| crystal | symmetry | system | method | result |
|---|---|---|---|---|
| Au2IrLa5 | Pbam | - | DFT (r2SCAN) | 5d-projected local density of states at the Fermi level per eV per lanthanum atom 1.15; 4f-projected local density of states at the Fermi level per eV per lanthanum atom 0.13; 5d-projected local density of states at the Fermi level per eV per iridium atom 0.17; 5d-projected local density of states at the Fermi level per eV per gold atom 0.061 |
| Al2Se2Te | I41md | fluorine at the tellurium position (FTe) | r2SCAN+rVV10 with HSE06 band edges | zero-phonon line (ZPL) for electron capture at q = +1 1.74 eV; d_FC (electron capture, initial charge state +1) 1.00 eV; mean energy of the phonons coupled to electron capture by a center of charge +1 16 meV; Huang–Rhys factor (lower bound) for electron capture in the +1 charge state 61.2; classical ΔE_b for nonradiative electron capture at charge +1 0.14 eV; luminescence peak if a centre of charge +1 captures an electron radiatively 0.74 eV |
| Ba2TeS | P63/mmc | at 600 K | r2SCAN+rVV10 | median phonon mean free path for heat conduction 9.0 nm; median group velocity of heat-carrying phonons 1.8 km/s; median lifetime of heat-carrying phonons 5.3 ps |
| La4MgNi | F-43m | (311) facet, spin-unpolarized | DFT (r2SCAN) | surface energy per unit area 0.85 J m⁻² |
| α-hydrogen iodate | - | conduction electrons | r2SCAN + SOC | Seebeck coefficient at 300 K and a carrier concentration of 1e+18 cm⁻³ -551 uV/K; Seebeck coefficient at 300 K and a carrier concentration of 1e+19 cm⁻³ -354 uV/K; Seebeck coefficient at 300 K and a carrier concentration of 1e+20 cm⁻³ -168 uV/K; Seebeck coefficient at 300 K and a carrier concentration of 1e+21 cm⁻³ -47 uV/K |
| RbGaBiH | P3m1 | - | MACE-MPA-0 (machine-learned potential) | elastic stiffness c44 8.17 GPa; Voigt-Reuss-Hill Poisson ratio ν_VRH 0.315; longitudinal sound velocity v_l (polycrystalline) 2.495 km/s; polycrystalline transverse sound velocity 1.297 km/s; elastic Debye temperature θ_D 141.7 K |
| CaBiO2I | Cmcm | - | hybrid DFT (HSE06) | calculated bandgap 3.77 eV |
| C2TiV | R-3m | - | DFT (r2SCAN) | real part of the dielectric function at 633 nm 11; imaginary permittivity ε″ at 633 nm 16 |